DFT results

formula	space group	method	lowest zone-center optical phonon frequency (negative if imaginary) [cm-1]
Li₂GeBr₄	I4/mmm, No. 139	DFT-PBEsol	-167.1